crystal & symmetry & method & result \\
\hline
SrYSi$_4$N$_7$ & P6$_3$mc & r2SCAN & bulk modulus 185 GPa \\
Ca6ZnIn5 & Cmmm & r2SCAN & calculated band gap 0.00 eV \\
Rb2Co2PdS4 & C2/m & r2SCAN & mean Bader basin volume (Rb) 27.6 Å³; mean Bader basin volume (Co) 13.6 Å³; mean Bader basin volume (Pd) 19.9 Å³; mean Bader basin volume (S) 26.8 Å³ \\
NaV(SO4)2 & C2/m & r2SCAN+U and HSE06 & highest polar longitudinal frequency 1322 cm-1 \\
CdZnInSbTe$_2$ & Pmn2$_1$ & r2SCAN+rVV10 & shear modulus 19 GPa; Young's modulus 51 GPa \\
Ca$_3$RhPd & Fmmm & r2SCAN & plasma frequency 4.07 eV; rms Fermi velocity 6.09 ×10⁵ m/s; resistivity times mean free path 18.7 ×10⁻¹⁶ Ω m²; lowest plasma frequency 3.14 eV; highest plasma frequency 5.04 eV; resistivity times mean free path along best axis 13.6 ×10⁻¹⁶ Ω m² \\
La$_6$Zn$_5$Bi & Cmmm & r2SCAN & colour CIELAB (L*) 82; colour CIELAB (a*) -3; colour CIELAB (b*) 10; colour CIELAB (C*) 10 \\
TlPd$_2$F$_5$ & Imma & r2SCAN & hole mass (along a) 0.45 m_e; hole mass (along c) 11 m_e; hole mass (along b) 24 m_e \\